Computed values

rutile IrO2 by DFT (r2SCAN) → volume of the conventional unit cell 63.67 Å³, number of formula units Z 2
monoclinic CdHgZn2S4 (Cm, no. 8) by MACE-MPA-0 (machine-learned potential) → volume of the conventional unit cell 372.2 Å³, number of atoms in the cell 16
MgCuAg (P4/nmm) by DFT (r2SCAN) → volume of the conventional unit cell (Z = 2) 94.86 Å³, volume per atom 15.81 Å³
tetragonal Cd3GeO5 (P4/nmm, no. 129) by r2SCAN+rVV10 → volume of the conventional unit cell 242.5 Å³, number of formula units Z 2
orthorhombic PbBeF4 (Cmcm, no. 63) by HSE06+D3 → volume of the conventional unit cell 345.4 Å³, number of formula units Z 4
La3Cu3Bi4 (I-43d) by DFT (PBEsol) → volume of the conventional unit cell 985.1 Å³, number of formula units Z 4
triclinic La5Al3Ti3O18 (P-1, no. 2) by hybrid DFT (HSE06) → volume of the conventional unit cell 671.6 Å³, number of atoms in the cell 58, volume per atom 11.58 Å³
tetragonal MgRu2B2 (P4/mbm, no. 127) by DFT (r2SCAN) → volume of the conventional unit cell (10 atoms) 105.8 Å³, volume per atom 10.58 Å³
YLiO2 (P63/mmc) by MACE-MPA-0 (machine-learned potential) → volume of the conventional unit cell (8 atoms) 124.4 Å³, volume per atom 15.55 Å³
monoclinic Sc2In2Se5S (Cm, no. 8) by HSE06+D3(BJ) → volume of the conventional unit cell 498.3 Å³, number of atoms in the cell 20
tetragonal CaY14HfON15 (P4mm, no. 99) by r2SCAN+rVV10 → volume of the conventional unit cell (Z = 1) 457.6 Å³
orthorhombic Ba2MnO3 (Immm, no. 71) by DFT (PBEsol) → volume of the conventional unit cell (12 atoms) 198.6 Å³
tetragonal PoSe (P4/mmm, no. 123) by hybrid DFT (HSE06) → volume of the conventional unit cell (Z = 1) 60.61 Å³, volume per atom 30.30 Å³
orthorhombic LiCaBi (Pnma, no. 62) by DFT (r2SCAN) → volume of the conventional unit cell (Z = 4) 312.3 Å³, volume per atom 26.02 Å³
monoclinic AgZnInTe3 (Cm, no. 8) by r2SCAN+rVV10 → volume of the conventional unit cell (12 atoms) 379.0 Å³
monoclinic CrP4O12 (C2/c, no. 15) by r2SCAN+U → volume of the conventional unit cell 831.0 Å³, number of formula units Z 4, volume per atom 12.22 Å³